Simulation summary

Q: What does r2SCAN meta-GGA give for LuCuIn (space group P-62m)?
A: The unit-cell volume (Z = 3) is 178.3 Å³.

Q: What does PBE+U give for SrCo2B2O6 (space group I-42m, No. 121)?
A: The unit cell volume is 578.6 Å³ and the number of formula units Z is 4.

Q: What does r2SCAN meta-GGA give for Zn23GaCr7TaN32 (space group Cm, No. 8)?
A: The unit cell volume (128 atoms) is 1460 Å³.

Task: estimate the GGA-PBEsol result for YGa5N6 (space group P-3m1, No. 164).
Answer: unit cell volume 122.7 Å³ and number of formula units Z 1

Task: estimate the r2SCAN meta-GGA result for LaRuCo2 (space group C2/m, No. 12).
Answer: unit cell volume (8 atoms) 151.9 Å³ and volume per atom 18.99 Å³

Task: estimate the HSE06+D3 result for Si4CH3Cl (space group P3, No. 143).
Answer: unit cell volume 138.3 Å³, number of formula units Z 1 and volume per atom 15.37 Å³

Q: What does MACE-MPA-0 (machine-learned potential) give for C15 HfW2 (space group Fd-3m)?
A: The unit cell volume is 444.5 Å³ and the number of formula units Z is 8.

Q: What does GGA-PBEsol give for ScAgCdAl (space group F-43m, No. 216)?
A: The cell volume is 293.2 Å³, the number of atoms in the cell is 16 and the volume per atom is 18.32 Å³.

Q: What does PBE0 give for monoclinic HfO2 (space group P21/c)?
A: The volume of the conventional unit cell is 138.7 Å³, the number of formula units Z is 4 and the volume per atom is 11.56 Å³.

Task: estimate the r2SCAN meta-GGA result for calcite-type AlBO3.
Answer: cell volume V (hexagonal axes) 237.3 Å³ and number of atoms in the cell 30

Task: estimate the PET-OMat-S (machine-learned potential) result for Ti4PdAu (space group Cmmm, No. 65).
Answer: cell volume V 200.4 Å³ and number of formula units Z 2

Task: estimate the MACE-MPA-0 (machine-learned potential) result for RuWO5 (space group P4/nmm, No. 129) (remark: doubtful: it relaxed to a cell whose proportions differ from the given one's by over 8%).
Answer: conventional cell volume (14 atoms) 269.0 Å³

Q: What does PET-MAD-S 1.6 (machine-learned potential) give for InGaF6 (space group R-3, No. 148)?
A: The cell volume V (hexagonal axes) is 308.8 Å³ and the number of formula units Z is 3.

Task: estimate the PET-OMAD-S (machine-learned potential) result for Al2NP (space group P3m1, No. 156).
Answer: volume of the conventional unit cell (Z = 1) 59.85 Å³

Q: What does r²SCAN+rVV10 give for Pb2GeTe3 (space group P3m1, No. 156)?
A: The unit cell volume (6 atoms) is 188.5 Å³ and the volume per atom is 31.41 Å³.

Q: What does r2SCAN meta-GGA give for SnSi3 (space group P2/m)?
A: The cell volume V is 186.3 Å³ and the number of formula units Z is 2.

Q: What does GGA-PBEsol give for TaTeSe3 (space group Ama2)?
A: The cell volume is 474.4 Å³ and the number of atoms in the cell is 20.

Task: estimate the PET-OMAD-S (machine-learned potential) result for Li2Ca2PAs (space group Pmm2).
Answer: unit cell volume (6 atoms) 120.1 Å³ and volume per atom 20.01 Å³

Task: estimate the r2SCAN meta-GGA result for KLu2CuS4 (space group Cmcm).
Answer: volume of the unit cell (32 atoms) 692.8 Å³

Task: estimate the r2SCAN meta-GGA result for NbVNi6 (space group P-6m2, No. 187).
Answer: cell volume V (8 atoms) 91.77 Å³

Task: estimate the GGA-PBEsol result for Mg3ZnSi4N8 (space group P1, No. 1).
Answer: unit-cell volume 169.0 Å³ and number of formula units Z 1

Task: estimate the vdW-DF3-opt2 result for LuS2 (space group C2/m).
Answer: conventional cell volume (Z = 4) 275.2 Å³

Task: estimate the r²SCAN+rVV10 result for BaCu2TiS4 (space group P2221, No. 17).
Answer: unit cell volume 374.9 Å³ and number of atoms in the cell 16

Task: estimate the MACE-MPA-0 (machine-learned potential) result for Li4Mn4PAs3 (space group Amm2, No. 38).
Answer: unit cell volume 351.4 Å³ and number of formula units Z 2

Task: estimate the GGA-PBEsol result for cubic Laves phase NbCo2.
Answer: volume of the conventional unit cell (24 atoms) 293.8 Å³ and volume per atom 12.24 Å³

Q: What does r2SCAN meta-GGA give for PbZn2SSe2 (space group P-3m1)?
A: The unit cell volume is 126.1 Å³ and the number of atoms in the cell is 6.

Q: What does r2SCAN meta-GGA give for VMnCo2As2 (space group I-42d, No. 122)?
A: The volume of the conventional unit cell is 335.3 Å³ and the number of atoms in the cell is 24.

Q: What does r2SCAN meta-GGA give for Ni6Al5Pb (space group Cmmm, No. 65)?
A: The volume of the unit cell is 303.7 Å³ and the number of formula units Z is 2.

Task: estimate the r²SCAN+D3(BJ) result for ordered Hg0.5Zn0.5S0.5Se0.5 (space group P3m1, No. 156).
Answer: unit cell volume (4 atoms) 95.91 Å³

Task: estimate the SevenNet-l3i5 (machine-learned potential) result for Fe2NiSi (space group F-43m, No. 216).
Answer: unit cell volume 176.5 Å³ and number of atoms in the cell 16

Task: estimate the GGA-PBEsol result for ZnZrO3 (space group R3c, No. 161).
Answer: cell volume (hexagonal axes) 347.3 Å³ and number of formula units Z 6

Task: estimate the r²SCAN+rVV10 result for Sr2NiO3F (space group P4/nmm, No. 129).
Answer: unit-cell volume (Z = 2) 183.7 Å³